AlFe5Sc2B2 (P4/mbm, no. 127) / r2SCAN / electrons per atom (filled shells, B 2p): 2.8 / band centre from the Fermi level (filled shells, B 2p): -3.92 eV
Ga2SiO5 (Cmcm) / r2SCAN / density: 5.134 g/cm³ / mean distance to the nearest neighbour: 1.805 Å / lattice constant a: 3.554 Å / lattice constant b: 9.661 Å / lattice constant c: 9.325 Å / mean distance from Ga to its 6 nearest neighbours: 2.018 Å
NpCuNaBr6 (P-31c, no. 163) / r2SCAN+U+rVV10 / other spins edge below the valence band top: 0.10 eV / other spins edge above the conduction band bottom: 0.64 eV
AuYCaTe3 (C2/m, no. 12) / r2SCAN+rVV10 / band centre from the Fermi level (filled shells, Te 5p): -2.91 eV